First-principles data

Crystal, Space group, Functional, Net moment [μB/atom]
1T-TaTe2, P-3m1, r2SCAN+rVV10, 0.0